Simulation summary

CrSr₃O₄F [I4/mcm, No. 140] by PBE+U -> net magnetic moment 0.00 μB per formula unit
GaV₈Si₇As₈ [P4̄m2, No. 115] by r²SCAN -> total magnetic moment per formula unit 0.00 μB
Cu₂Co [P6̄2m, No. 189] by HISS (remark: another spin order may be lower) -> magnetic moment per formula unit 2.00 μB
Bi₂Fe [I4/mcm, No. 140] by HSE12 (remark: other calculations of this phase find no net moment) -> net magnetic moment 2.84 μB/formula unit